Computed values

[r2SCAN+U+rVV10] monoclinic chromium arsenate [P21/c, No. 14]: unit cell volume (12 atoms) = 113.6 Å³, volume per atom = 9.470 Å³